Computed values

We ran r2SCAN+rVV10 on As4SeS4 in C2/c and found that its mass density is 3.56 g/cm3 and its crystal binding energy relative to isolated atoms is 3.15 eV/atom.

When ScPbS2 in P4/mmm is calculated with DFT-PBEsol, the mass density is 6.072 g/cm3, the mean NN distance is 2.784 Å, the mean bond length at the Sc site for 6-fold coordination is 2.786 Å and the mean bond length at the Pb site for 6-fold coordination is 2.786 Å.

When LaCI in C2/m is calculated with r2SCAN+rVV10, the mass density is 5.42 g/cm3, the crystal binding energy relative to isolated atoms is 5.57 eV/atom and the density of states at the Fermi level is 0.32 per eV per atom.

When Tl2CaS2 in No. 166 is calculated with r2SCAN+rVV10, the mass density is 6.22 g/cm3 and the crystal binding energy relative to isolated atoms is 3.85 eV/atom.

When sodium hexafluorophosphate in No. 148 is calculated with DFT-r2SCAN, the mass density is 2.76 g/cm3, the energy relative to the most stable decomposition products is -126 meV per atom and the crystal binding energy relative to isolated atoms is 4.18 eV/atom. When NaPF6 (Fm-3m) is measured, the density is 2.369 g/cm³ (298 K).

We ran DFT-r2SCAN on Bi6MoO12 in No. 148 and found that its mass density is 8.75 g/cm3, its energy relative to the most stable decomposition products is 31 meV per atom and its crystal binding energy relative to isolated atoms is 4.29 eV/atom.

We ran r2SCAN+U on LiMn2AsO6 in No. 146 and found that its mass density is 4.81 g/cm3 and its energy relative to the most stable decomposition products is 23 meV per atom.

When M-yttrium tantalate is calculated with DFT-PBE, the mass density is 7.37 g/cm3, the energy relative to the most stable decomposition products is 4 meV per atom and the crystal binding energy relative to isolated atoms is 7.39 eV/atom. In the lab, YTaO4 (phase not stated) shows a density of 7.5 g/cm³ (Nb-activated phosphor).

We ran DFT-PBE on AcS in No. 225 and found that its mass density is 7.62 g/cm3, its energy relative to the most stable decomposition products is -172 meV per atom, its crystal binding energy relative to isolated atoms is 5.39 eV/atom and its density of states at the Fermi level is 0.56 per eV per atom.

We ran r2SCAN+rVV10 on orthorhombic Cu2GeSe3 in Imm2 and found that its mass density is 5.68 g/cm3, its crystal binding energy relative to isolated atoms is 3.69 eV/atom and its density of states at the Fermi level is 0.114 per eV per atom. Experiment gives Cu2GeSe3 (Imm2) a density of 5.57 g/cm³.

When CaSnP2Se6 in No. 4 is calculated with r2SCAN+rVV10, the mass density is 4.59 g/cm3, the energy relative to the most stable decomposition products is 10 meV per atom and the crystal binding energy relative to isolated atoms is 3.57 eV/atom.

We ran DFT-r2SCAN on Ti3AlH in No. 221 and found that its mass density is 4.24 g/cm3, its energy relative to the most stable decomposition products is -17 meV per atom, its crystal binding energy relative to isolated atoms is 4.40 eV/atom and its density of states at the Fermi level is 0.80 per eV per atom.